First-principles data

Within MGGAC, Ba2ZnO3 (space group Immm) (under uniaxial strain of -1% in the [100] direction) (remark: doubtful) is found to have a harmonic mean of the directional hole effective masses of 1.728 m₀. Within DFT (PBEsol), Sr2AuAs (space group R3m) is found to have a softest optical mode frequency at q = 0 (negative if unstable) of 56.45 1/cm. Within DFT (r2SCAN), Au2Ag3 (space group R-3m) is found to have a formation energy per atom of 0.0 eV/atom. Within PET-OMat-S (machine-learned potential), Ru2NiCu (space group R-3m) is found to have a single-crystal elastic constant C44 of 91.09 GPa, an isotropic Poisson ratio (VRH) of 0.295, a speed of sound (longitudinal, polycrystalline) of 5.814 km/s, a S-wave velocity of the polycrystalline material of 3.133 km/s and a Debye temperature from elastic constants of 445.6 K. Within DFT (r2SCAN), CaPt5Si12 (space group C2/m) is found to have a magnetic moment of 0.0 μ_B/atom. Within DFT (r2SCAN), ZrPdPt4 (space group C2/m) is found to have a Zr 4d orbital occupancy per atom of 2.8, an E_F-referenced center of mass of the occupied Zr 4d partial DOS of -3.47 eV, a Pd 4d orbital occupancy per atom of 9.2, an E_F-referenced center of mass of the occupied Pd 4d partial DOS of -3.21 eV, a Pt 5d orbital occupancy per atom of 9.0 and an E_F-referenced center of mass of the occupied Pt 5d partial DOS of -3.24 eV. The point defect Ni_{Sn} in Ca2SnO4 (calcium orthostannate) (space group Pbam) was studied in r²SCAN with HSE06 band edges (remark: further charges may be stable), where its zero-phonon line for hole capture in charge state -1 equals 2.26 eV, its reorganisation energy λ for hole capture by a centre of charge -1 equals 0.94 eV, its mean phonon energy of the q → q + 1 hole-capture transition with q = -1 equals 50 meV, its lower bound on the Huang–Rhys factor S for hole capture in charge state -1 equals 19.0, its classical barrier for nonradiative hole capture in charge state -1 equals 0.46 eV and its emission peak energy for radiative hole capture in charge state -1 equals 1.32 eV. SrAl2O4 (strontium aluminate) (space group Ama2) was studied in DFT (r2SCAN), where its D_calc equals 3.54 g/cc.